With N12-SX, we obtain for PdPtB (#31) ((1,1) superlattice) a computed band gap of 0.00 eV.
Calculations on the (331) surface of CaMgCu4 (F-43m) with r2SCAN meta-GGA yield a surface energy γ of 1.18 J/m².
With r2SCAN meta-GGA, we obtain for TiTaCAs (P-6m2) an interband part of Im ε(ω) at a photon energy of 0.5 eV of 57, an interband part of Im ε(ω) at a photon energy of 0.75 eV of 44, an interband part of Im ε(ω) at a photon energy of 1 eV of 38, an interband part of Im ε(ω) at a photon energy of 1.25 eV of 34, an interband part of Im ε(ω) at a photon energy of 1.5 eV of 29 and an interband part of Im ε(ω) at a photon energy of 2 eV of 21.
With r2SCAN+rVV10, we obtain for C8H10K2N2Zn (#15) an electron density-of-states effective mass of 7.2 m0, a N_c at 300 K of 4.8e+20 cm^-3, an energy offset of the second conduction band from the first of 0.00 eV, a hole effective mass m_h* of 4.2 m0, a hole density-of-states effective mass of 5.5 m0 and a valence-band effective DOS at 300 K of 3.3e+20 cm^-3.
With r2SCAN+rVV10 shifted to the HSE06 gap, we obtain for RaMg2Se3 (#71) a n (E ∥ a, λ = 589 nm) of 2.39, a real part of the refractive index for E ∥ b at 589 nm of 2.46 and a n_c(589 nm) of 2.42.
With r2SCAN+rVV10, we obtain for La3RuBi (Pnma) an electronic density of states at the Fermi level N(E_F) of 0.58 per eV per atom.
Calculations on substitutional S on the P site in SrP2 (#14) (crystallographic site 4e at (0.29, 0.63, 0.93), synthesis conditions most favoring the defect) with r2SCAN with HSE06 band edges yield an E_f(q = -1, E_F = E_VBM) of 3.04 eV.
Calculations on Ba2Pt2Sn (#15) with r2SCAN meta-GGA yield a computed E_g (with SOC) of 0.00 eV.
With r2SCAN shifted to the HSE06 gap+SOC, we obtain for LiLaBiH (#129) a refractive index perpendicular to the c axis at 589 nm of 3.99 and a n_c(589 nm) of 3.48.
Calculations on Ag2SnF6 (P42/mnm) with r2SCAN meta-GGA (remark: has imaginary modes) yield an ε_inf of 2.47, a refractive index of 1.57, a birefringence Δn of 0.014, a reflectance in the transparent region below the gap of 0.049, a high-frequency polarizability α_∞ of 11.6 Å³ per formula unit and a wavenumber of the highest-lying longitudinal polar phonon of 575 1/cm.
With HSE06 hybrid DFT, we obtain for In5S5Cl (P21/m) a computed smallest direct gap of 2.03 eV and a computed E_g (with SOC) of 1.93 eV.
Calculations on ZrTiSe4 (#10) with HSE06+SOC yield a Seebeck coefficient S of the undoped material at 300 K of 205 μV/K, a Seebeck coefficient S of the undoped material at 600 K of 103 μV/K and a Seebeck coefficient S of the undoped material at 900 K of 68 μV/K.